First-principles data

formula & symmetry & system & method & surface ionization energy [eV] \\
\hline
trigonal Cu₂ScYO₄ & P3̄m1 & (112̄0) face, 8.4 Å slab & HISS & 5.1 \\